First-principles data

According to rev-vdW-DF2, NbReS4 (P-6m2) has a unit-cell volume (Z = 1) of 110.0 Å³.